{"formula": "CaGa2O6Te", "sg": "C2/c, monoclinic", "case": "hole transport", "xc": "r2SCAN+SOC", "Seebeck coefficient at 600 K and a carrier concentration of 1e+18 cm⁻³ [uV/K]": 807, "Seebeck coefficient at 600 K and a carrier concentration of 1e+19 cm⁻³ [uV/K]": 609, "Seebeck coefficient at 600 K and a carrier concentration of 1e+20 cm⁻³ [uV/K]": 410, "Seebeck coefficient at 600 K and a carrier concentration of 1e+21 cm⁻³ [uV/K]": 211}
{"formula": "LaY2In6", "sg": "P6/mmm", "xc": "r2SCAN meta-GGA", "density of electronic states at εF [per eV per atom]": 0.51}
{"formula": "Ge2MgO5", "sg": "P-1, triclinic", "case": "Al replacing Ge (Al_Ge), site 1b at 0 0 0.5", "xc": "r2SCAN with HSE06 band edges", "remark": "further charges may be stable", "(-1/0) charge transition level above the VBM [eV]": 1.64, "(-1/0) charge transition level below the CBM [eV]": 3.02}
{"formula": "Co2GaSc2", "sg": "Immm, orthorhombic", "xc": "r2SCAN meta-GGA", "number of electrons in occupied 3d states per Sc atom": 1.9, "mean energy of the filled scandium 3d states measured from the Fermi level [eV]": -1.87, "number of electrons in occupied 3d states per Co atom": 7.9, "mean energy of the filled cobalt 3d states measured from the Fermi level [eV]": -1.80, "number of electrons in occupied 4s states per Ga atom": 1.3, "mean energy of the filled gallium 4s states measured from the Fermi level [eV]": -7.00}
{"formula": "Ge2Mn2Yb", "sg": "I4/mmm, tetragonal", "xc": "r2SCAN meta-GGA", "σ_abs/V for a small spherical nanoparticle in water at λ = 400–700 nm [μm²/μm³]": 13, "σ_abs/V for a small spherical nanoparticle in water at λ = 700–1350 nm [μm²/μm³]": 5.0}
{"formula": "MnPd3", "sg": "Fm-3m", "xc": "r2SCAN meta-GGA", "σ_abs/V for a small spherical nanoparticle in water at λ = 400–700 nm [μm²/μm³]": 14, "σ_abs/V for a small spherical nanoparticle in water at λ = 700–1350 nm [μm²/μm³]": 4.3}
{"formula": "Au3GaSr2", "sg": "Pmm2, orthorhombic", "xc": "HSE06 hybrid DFT", "theoretical band-gap energy [eV]": 0.0}
{"formula": "MgNiO3", "sg": "R-3, rhombohedral", "case": "at 300 K", "xc": "r2SCAN+U", "κph ∥ a [W m⁻¹ K⁻¹]": 28, "κL,b [W m⁻¹ K⁻¹]": 28, "κph ∥ c [W m⁻¹ K⁻¹]": 20}
{"formula": "AgCuZnZr", "sg": "F-43m, cubic", "xc": "r2SCAN meta-GGA", "imaginary part of the interband dielectric function at 0.5 eV": 23, "imaginary part of the interband dielectric function at 0.75 eV": 34, "imaginary part of the interband dielectric function at 1 eV": 29, "imaginary part of the interband dielectric function at 1.25 eV": 24, "imaginary part of the interband dielectric function at 1.5 eV": 19, "imaginary part of the interband dielectric function at 2 eV": 12}
{"formula": "Ge3S14Y6", "sg": "P3, trigonal", "case": "hole transport", "xc": "r2SCAN+SOC", "remark": "The undoped crystal's own electrons and holes change the coefficient by 10 μV/K or more up to 10¹⁸ per cm³ at 900 K, and the second set's often at heavier doping and lower temperature too. Those values hang on the gap, and on giving electrons and holes the same relaxation time. r2SCAN usually makes a gap too narrow. HSE06 gives these bands a gap of 1.98 eV; The holes are so heavy that they may hop rather than move in bands, which the calculation assumes", "Seebeck coefficient at room temperature and a carrier concentration of 1e+18 cm⁻³ [uV/K]": 741, "Seebeck coefficient at room temperature and a carrier concentration of 1e+19 cm⁻³ [uV/K]": 542, "Seebeck coefficient at room temperature and a carrier concentration of 1e+20 cm⁻³ [uV/K]": 343, "Seebeck coefficient at room temperature and a carrier concentration of 1e+21 cm⁻³ [uV/K]": 132}
{"formula": "LiNiNp2S5", "sg": "Cmc21", "xc": "r2SCAN meta-GGA", "mean atomic volume [Å³/atom]": 19}
{"formula": "BeH3O5P", "sg": "Pna2_1, orthorhombic", "xc": "r2SCAN meta-GGA", "formation energy from the elements [eV per atom]": -1.9}